{"compound": "BaKS4U", "space_group": "I4mm", "method": "r²SCAN+rVV10", "magnetic moment [μB/formula unit]": 0.00}
{"compound": "CdCe2Sb4", "space_group": "P-4m2", "method": "r²SCAN", "magnetic moment [μB/formula unit]": 0.00}